InAlO2 in P63/mmc
functional: MACE-MPA-0 (machine-learned potential)
conventional cell volume: 100.1 Å³
number of formula units Z: 2

Ca3V2O7 in Cmc21
functional: r2SCAN
unit cell volume: 550.1 Å³
number of formula units Z: 4

VPd in Pmma
functional: LDA
unit cell volume (Z = 2): 53.17 Å³

KLaTi2O6 in Amm2
functional: vdW-DF-C09
unit-cell volume (Z = 2): 236.9 Å³

YZn2Ga2 in I4/mmm
functional: r2SCAN
conventional cell volume (10 atoms): 179.3 Å³

rock-salt zinc oxide in Fm-3m
functional: PBEsol
volume of the conventional unit cell (8 atoms): 78.08 Å³

SrCa4Mg in P4/mmm
functional: SevenNet-0 (machine-learned potential)
conventional cell volume (Z = 1): 244.1 Å³

Na2Ta4O11 in R-3c
functional: optB88-vdW
volume of the conventional unit cell (hexagonal axes): 1245 Å³
number of atoms in the cell: 102

PtIrO4 in Cmmm
functional: r2SCAN
unit-cell volume: 129.6 Å³
number of formula units Z: 2
volume per atom: 10.80 Å³

ZrTi2N in P6_3/mmc
functional: r2SCAN
unit cell volume (Z = 2): 120.0 Å³
volume per atom: 15.00 Å³

InGa2Ge in R-3m
functional: PBEsol
cell volume (hexagonal axes, 12 atoms): 241.4 Å³
volume per atom: 20.12 Å³

CaAl2O4 (monocalcium aluminate) in Fd-3m
functional: SevenNet-l3i5+D3(BJ) (machine-learned potential)
conventional cell volume: 608.1 Å³
number of atoms in the cell: 56
volume per atom: 10.86 Å³

MgNiCu4 in Cmmm
functional: r2SCAN
unit-cell volume: 145.0 Å³
number of formula units Z: 2
volume per atom: 12.08 Å³

FeNi7 in Fm-3m
functional: MACE-MPA-0 (machine-learned potential)
unit-cell volume (32 atoms): 352.9 Å³
volume per atom: 11.03 Å³

Cu2CdGeS2Se2 in C2
functional: HISS+SOC
cell volume: 342.2 Å³
number of formula units Z: 2

fluorite-type magnesium fluoride in Fm-3m
functional: r2SCAN
unit cell volume: 117.9 Å³
number of formula units Z: 4